We ran HSE06 on Si(001)/TiSi(101) heterointerface with B atoms occupying Si sites (2D concentration of 1.69×10¹⁴ atoms per cm²) (remark: a lone dopant may differ; an idealized interface; the same calculation in r2SCAN failed its lab check) and found that its segregation energy (from the interior of Si) is -0.85 eV, its segregation energy (from the interior of TiSi) is -0.42 eV, its partition energy (inside TiSi less inside Si) is -0.43 eV and its shift of the electron barrier (doped less clean) is 0.02 eV.
When CFN (Pmmn, #59) is calculated with rVV10 (remark: doubtful), the hole mass (harmonic mean over directions) is 2.487 m_e.
We ran r2SCAN+rVV10 on orthorhombic Hf3AlN(021) on top of tetragonal BaS3(100), coincidence cell 2 and found that its shortest distance across is 2.22 Å and its interface dipole is -0.744 eV.
We ran r2SCAN+rVV10 on ordered Sr0.5Ca0.5As (P-62m, #189) and found that its vibrational free energy (50 K) is 26 meV/atom, its vibrational free energy (100 K) is 22 meV/atom, its vibrational free energy (200 K) is 0.0 meV/atom, its vibrational free energy (298 K) is -33 meV/atom, its vibrational free energy (600 K) is -177 meV/atom and its vibrational free energy (1000 K) is -428 meV/atom.